DFT results

SrCa2F6 [P-3m1] by r²SCAN -> unit-cell volume 128.8 Å³, number of formula units Z 1
In1 Y3 [P63/mmc, no. 194] by r²SCAN+rVV10 -> unit-cell volume 230.2 Å³, number of formula units Z 2
SrTi4O8 [C2/m] by r²SCAN+U -> unit-cell volume (Z = 2) 371.5 Å³
Al1 Ca3 Ga2 La3 Si3 [C2, no. 5] by PET-OMat-S (machine-learned potential) -> unit-cell volume 632.7 Å³, number of formula units Z 2
Ru3 Si1 [P4/mmm, no. 123] by PBEsol -> unit-cell volume 51.46 Å³, number of formula units Z 1, volume per atom 12.87 Å³
F6 K1 La1 Sr1 [P3, no. 143] by PET-MAD-S 1.6 (machine-learned potential) (remark: doubtful) -> unit-cell volume (9 atoms) 136.5 Å³, volume per atom 15.16 Å³
O6 Pb1 Sr1 Ti2 [I-42m, no. 121] by PET-OMAD-S (machine-learned potential) -> unit-cell volume 238.0 Å³, number of formula units Z 2, volume per atom 11.90 Å³
In1 Sb1 Te3 [R3m, no. 160] by r²SCAN+rVV10 -> unit-cell volume (hexagonal axes, 15 atoms) 481.8 Å³
C2 Ge2 Ti3 V1 [P3m1, no. 156] by MS1 -> unit-cell volume (Z = 1) 102.9 Å³
C1 Ca2 I2 N2 [C2/m, no. 12] by r²SCAN -> unit-cell volume (14 atoms) 370.3 Å³, volume per atom 26.45 Å³
ScGaB2O6 [R-3] by PBEsol -> unit-cell volume (hexagonal axes, Z = 3) 278.6 Å³
Cr2 Pt1 Rh1 [Cmmm, no. 65] by rev-vdW-DF2 (remark: not the ground state; doubtful) -> unit-cell volume 103.8 Å³, number of atoms in the cell 8